| Formula | Space group | Functional | Lattice specific heat Cv at 298 K (harmonic phonons, ML potential) [J/(mol K)] |
|---|---|---|---|
| AlNaF₄ | I4₁/a | a learned potential, harmonic, at constant volume, on a structure that the potential relaxed and DFT didn't | 118.2 |